Q: What does r²SCAN give for V3GeC [Cmcm]?
A: The e-ph-limited resistivity at 300 K, minimised over current direction is 31.16 uOhm cm.

Task: estimate the LDA result for LiCuS [P63/mmc].
Answer: computed Eg^dir 0.824 eV

Q: What does GW (G₀W₀@r²SCAN) give for LiSr2ReN4 [P21/m]?
A: The computed E_gap is 3.35 eV.

Task: estimate the r²SCAN+U result for MgZn2Mn3O8 [P1].
Answer: elastic stiffness constant C24 -4.7 GPa, elastic stiffness constant C25 10.8 GPa, elastic stiffness constant C26 -27.3 GPa, elastic stiffness constant C34 -43.0 GPa, elastic stiffness constant C35 -3.4 GPa and elastic stiffness constant C36 2.0 GPa